DFT results

Q: What does GGA-PBEsol give for tetragonal LaZnSi in I-4m2 (in the unit cell of LaAuSi) (remark: doubtful)?
A: The out-of-plane (c-axis) ρλ product is 19.16 10⁻¹⁶ Ω m².

Q: What does r2SCAN+rVV10 shifted to the HSE06 gap give for monoclinic Tl3ErSc2Te6 in C2/m?
A: The refractive index along c* at a wavelength of 589 nm is 3.82, the refractive index nb at 589 nm is 3.91 and the refractive index n along [100] at λ = 589 nm is 3.91.

Q: What does HSE06 give for monoclinic C8H3Cl2CuNO4 in P21/c?
A: The calculated electronic band gap is 1.94 eV.

Task: estimate the r²SCAN result for diffusion of interstitial beryllium in zinc-blende GaSb (q = +2) (remark: r2SCAN's barrier changed by +0.40 eV from the smaller supercell to the larger, so it may not be converged in the cell's size).
Answer: migration energy Em for 3D transport 0.36 eV

Task: estimate the r²SCAN result for Lu(SeO3)Cl in Pnma.
Answer: lutetium 5d occupation number per atom 1.2, DOS-weighted average of E − E_VBM over occupied Lu 5d states -2.74 eV, lutetium 4f occupation number per atom 14, DOS-weighted average of E − E_VBM over occupied Lu 4f states -2.03 eV, selenium 4p occupation number per atom 2.1 and DOS-weighted average of E − E_VBM over occupied Se 4p states -4.62 eV

Q: What does r²SCAN give for tetragonal Hf5RuRh4 in P4/mmm?
A: The elastic stiffness constant C11 is 227 GPa, the elastic stiffness constant C12 is 170 GPa, the elastic stiffness constant C13 is 186 GPa, the elastic stiffness constant C33 is 207 GPa, the elastic stiffness constant C44 is 61.9 GPa and the elastic stiffness constant C66 is 60.9 GPa.

Task: estimate the HSE06 result for a (111)-oriented surface of antifluorite Rb2O in Fm-3m (Rb termination above O, from the bulk band edges) (remark: The ionisation energy lies outside the usual range, so it may be wrong).
Answer: surface ionization potential (IP) 2.17 eV

Q: What does r²SCAN give for cubic SrCaFeGeO6 in F-43m (in the unit cell of SrCaFeSnO6)?
A: The magnetization M is 0.42 μB per atom.

Q: What does SevenNet-0 (machine-learned potential) give for tetragonal TiNbGe2As2 in P4mm?
A: The softest optical mode frequency at q = 0 (negative if unstable) is 77.67 1/cm.

Task: estimate the r2SCAN shifted to the HSE06 gap result for orthorhombic CdZnTiO4 in Cmcm.
Answer: direct absorption onset at α = 1 μm⁻¹ 4.82 eV, calculated absorption onset relative to the band gap 0.66 eV, direct absorption onset at α = 10 μm⁻¹ 5.48 eV, α at 589 nm (direct transitions only) 0.00 per μm and theoretical maximum power conversion efficiency of a 0.5 μm thick solar cell from direct absorption 0.0 %

Q: What does r2SCAN+rVV10 give for monoclinic Pb2InNpCl8 in P2/m?
A: The closest Np–Cl contact distance is 2.74 Å, the closest Pb–Cl contact distance is 2.81 Å and the closest In–Cl contact distance is 3.05 Å.

Task: estimate the r²SCAN result for monoclinic ScAg3As2O8 in C2/m (uniaxially strained by +2% along [010]).
Answer: one-third of the trace of the high-frequency dielectric tensor 4.073 and long-wavelength index of refraction (isotropic average) 2.018

Task: estimate the r²SCAN result for trigonal RbAl(SO4)2 in P-3m1.
Answer: average electron effective mass 0.53 mₑ

Task: estimate the r²SCAN result for hexagonal Pr4Th6H6Se15 in P-6 (remark: 4f moments left out).
Answer: magnetization M 0.00 μB per atom

Q: What does r²SCAN give for hexagonal La3BeScS7 in P63?
A: The zz component of the La electric-field-gradient tensor in its principal axis system is 10.5 ×10²¹ V/m², the quadrupole asymmetry parameter for lanthanum is 0.49, the magnitude of CQ(La) is 52.3 MHz, the highest NQR transition frequency for La is 10.9 MHz, the zz component of the Be electric-field-gradient tensor in its principal axis system is 0.052 ×10²¹ V/m² and the quadrupole asymmetry parameter for beryllium is 0.00.

Q: What does RS-DDH give for trigonal Mg2TiO4 in P-3m1 (shear strain of +4.5% between the [1-100] and [0001] directions)?
A: The calculated electronic band gap is 7.25 eV.